With GGA-PBEsol, we obtain for MgCd$_{6}$Se$_{5}$Te$_{2}$ (space group #160) a V/N of 30 Å³/atom.
With r²SCAN, we obtain for La$_{3}$As$_{2}$Sb (space group #164) a V/N of 32 Å³/atom.
Calculations on Si$_{2}$BP (space group #122) with r²SCAN yield a V/N of 15 Å³/atom.
Calculations on intermetallic MgPtIn (space group #216) with r²SCAN yield a V/N of 21 Å³/atom.